Simulation summary

Ni8Al2Si (space group C2/m); DFT (r2SCAN); ΔH$_f$ -0.4 eV/atom
HfRhIn5 (space group P4/mmm); DFT (r2SCAN); N(E$_F$) 0.35 per eV per atom
AuIrSe2 (space group R-3m); r2SCAN with spin–orbit coupling (remark: The undoped crystal's own electrons and holes change the coefficient by 10 μV/K or more up to 10¹⁸ per cm³ at 600 K and up to 10¹⁹ at 900 K, and the second set's often at heavier doping and lower temperature too. Those values, of which some even have their sign reversed, hang on the gap, and on giving electrons and holes the same relaxation time. r2SCAN usually makes a gap too narrow. HSE06 gives these bands a gap of 1.40 eV); electrical conductivity per relaxation time σ/τ of the undoped material at 600 K 0.010 ×10¹⁸ per Ω m s; electrical conductivity per relaxation time σ/τ of the undoped material at 900 K 0.21 ×10¹⁸ per Ω m s
orthorhombic YFe$_2$Ga (space group #51); DFT (r2SCAN); Y 4d PDOS at E$_F$ (states/eV/Y atom) 0.58; Fe 3d PDOS at E$_F$ (states/eV/Fe atom) 0.48; Ga 4s PDOS at E$_F$ (states/eV/Ga atom) 0.034; Ga 4p PDOS at E$_F$ (states/eV/Ga atom) 0.32
Na (110) coating on SrO (001); r2SCAN+rVV10 (remark: this method failed a lab check: a work of adhesion's change between two substrates); W$_{sep}$ 0.460 J m⁻²; work of adhesion W$_{ad}$ (at most 2γ_metal) 0.460 J m⁻²; equilibrium wetting angle θ$_{eq}$ 41.4 °
tetragonal TiMn$_2$Rh (space group #123); DFT (r2SCAN) (remark: the magnetic order is undecided); largest local moment 3.89 Bohr magnetons; magnetization 0.44 T; magnitude of the spin polarization at the Fermi level 38 %; ferromagnetic stabilization energy relative to the lowest competing magnetic order -168 meV per magnetic atom
rhombohedral K$_4$Ac$_3$BiO$_8$ (space group #166); DFT (r2SCAN); ⟨q$_{Bader}$⟩(K) 0.81 e; ⟨q$_{Bader}$⟩(Bi) 1.73 e; ⟨q$_{Bader}$⟩(Ac) 2.16 e; ⟨q$_{Bader}$⟩(O) -1.43 e
Cu$_2$Cd$_{0.5}$Zn$_{0.5}$GeS$_4$ (space group #31), randomly mixed alloy; DFT (r2SCAN); ΔH$_f$ -0.5 eV/atom